Within DFT (r2SCAN), the (11-20) surface of HgCd4S5 in R3m is found to have a specific surface energy of 0.4 J m⁻².
Within DFT (r2SCAN), PdSi$_2$ (100) in Cmce, No. 64 (top layer 2 Si, then Pd) is found to have a work function Φ of 4.8 eV.
Interstitial H in Ag2BeSnSe4 in I-4 was studied in r²SCAN+rVV10 with HSE06 band edges (remark: further charges may be stable), where its transition level ε(+/−) measured from the VBM equals 1.16 eV and its transition level ε(+/−) measured down from the CBM equals 0.28 eV.
InMnO$_3$ in P6$_3$/mmc, No. 194 (external pressure of 3 GPa) was studied in DFT (r2SCAN), where its frequency of the lowest Γ-point optical mode (negative values denote imaginary frequencies) equals 88.23 cm-1.
Cu2CdGeS4 in I-42m was studied in DFT (r2SCAN), where its α$_e$ equals 0.250, its stabilisation energy of the electron polaron equals 7.9 meV, its m*$_{pol}$ (electron) equals 0.15 m0, its Fröhlich polaron coupling constant for holes equals 0.604, its h⁺ polaron binding energy equals 19 meV and its effective longitudinal optical phonon frequency equals 31 meV.
Within DFT (r2SCAN), Fe$_2$WZn in Fm$\bar{3}$m, No. 225 is found to have a plasma frequency of 3.32 eV, a root mean square (RMS) electron velocity on the Fermi surface of 4.35 ×10⁵ m/s and a product of resistivity and mean free path of 20.2 ×10⁻¹⁶ Ω m².
amorphous Zr55Ta25Si20 was studied in DFT (r2SCAN) (remark: a learned potential made the glass), where its mass per unit volume equals 8.344 g/cm^3, its ⟨CN⟩ equals 12.04, its average bond distance equals 3.059 Å and its formation energy per atom (E$_{form}$) equals -0.223 eV/atom.
The (010) surface of Cs4Zn3F10 in Cmce (ending in CsF over Zn, from the bulk band edges) was studied in hybrid DFT (HSE06), where its surface electron affinity χ equals 0.1 eV.
Within DFT (r2SCAN), Ac$_2$InO$_6$Tb in P2$_1$/c, No. 14 is found to have an effective electron mass in the b direction of 0.36 m0, an electron mass in a direction 11° away from the perpendicular to the b–c plane of 0.37 m0 and an electron effective mass m$_e$* at 11° from c of 0.38 m0.
Within r²SCAN+rVV10, Cu$_2$ScTe$_4$Y in P2/m, No. 10 is found to have a F$_{vib}$ including zero-point energy at 50 K of 21 meV atom⁻¹, a F$_{vib}$ including zero-point energy at 100 K of 15 meV atom⁻¹, a F$_{vib}$ including zero-point energy at 200 K of -11 meV atom⁻¹, a F$_{vib}$ including zero-point energy at 298 K of -49 meV atom⁻¹, a F$_{vib}$ including zero-point energy at 600 K of -209 meV atom⁻¹ and a F$_{vib}$ including zero-point energy at 1000 K of -481 meV atom⁻¹.
Within r²SCAN+rVV10, AsInSe in Pnma, No. 62 is found to have an average phonon frequency of the In atoms of 119 cm-1, an average phonon frequency of the As atoms of 152 cm-1 and an average phonon frequency of the Se atoms of 140 cm-1.
Within r²SCAN+rVV10, the RbI(100) (Fm$\bar{3}$m)/Bi$_2$TeO$_6$(010) (Cmce) interface is found to have an ideal work of separation of 0.608 J m⁻², a closest atomic contact across the interface of 2.73 Å and an interface dipole Δ of -1.50 eV.
SbSrTi in I4/mmm, No. 139 ((110) plane strained biaxially by +1%, remaining dimensions unchanged) was studied in DFT (r2SCAN), where its frequency of the lowest Γ-point optical mode (negative values denote imaginary frequencies) equals 78.28 cm-1.
Within hybrid DFT (HSE06), Br$_5$CsPuRb$_2$ in Immm, No. 71 is found to have a theoretical min. direct gap of 0.81 eV.
The (111) surface of Ru5ZnSi4 in P4/mmm was studied in DFT (r2SCAN), where its specific surface energy equals 2.1 J m⁻².
Within r²SCAN+rVV10, Ti$_{0.6}$Ta$_{0.21}$Nb$_{0.19}$O$_{2.2}$ glass (remark: a learned potential made the glass) is found to have a volumetric mass density of 5.06 g/cm^3.
Within r²SCAN+rVV10, CrCs$_2$SSe$_2$ in C2/c, No. 15 is found to have a μ_Cr of 2.07 μB, a μ_Se of -0.10 μB and a μ_S of -0.07 μB.
TaTe$_4$Zr in C2/m, No. 12 was studied in r²SCAN+rVV10, where its enthalpy of formation equals -0.7 eV/atom.
Within DFT (r2SCAN), PtSi$_{64}$ in R$\bar{3}$m, No. 166 is found to have a nearest-neighbour spacing d(Si–Si) of 2.32 Å and a shortest Pt–Si bond length of 2.40 Å.
BaIn$_2$P$_2$ in P6$_3$/mmc, No. 194 was studied in r²SCAN+rVV10, where its zz component of the Ba electric-field-gradient tensor in its principal axis system equals -3.29 ×10²¹ V/m², its Ba-site field-gradient asymmetry parameter equals 0.00, its unsigned quadrupole coupling constant (QCC) of Ba equals 18.8 MHz, its max. NQR freq. (Ba) equals 9.38 MHz, its zz component of the In electric-field-gradient tensor in its principal axis system equals -10.2 ×10²¹ V/m² and its In-site field-gradient asymmetry parameter equals 0.00.
Within r²SCAN+rVV10 with HSE06 band edges, a Mg dopant on a Ga site (Mg$_{\mathrm{Ga}}$) in CdGaSbSe in R3m, No. 160 is found to have a transition level ε(0/−) measured from the VBM of 0.03 eV and a transition level ε(0/−) measured down from the CBM of 0.94 eV.
Within DFT (r2SCAN), Ga$_2$Mn$_6$N in P4/mmm, No. 123 is found to have a real relative permittivity (n² − k²) at 633 nm of -0.38 and an Im(ε) at 633 nm of 15.
Within hybrid DFT (HSE06), AuBiCaSr in F$\bar{4}$3m, No. 216 is found to have a theoretical min. direct gap of 0.43 eV, a theoretical band gap with SOC of 0.17 eV and a theoretical minimum direct band gap with spin-orbit coupling of 0.17 eV.
Within r²SCAN+rVV10, BrCl$_4$La$_4$N in C2/m, No. 12 is found to have a wavelength of the reflectance dip of 480 nm and a reflectance R(λ$_{dip}$) of 11 %.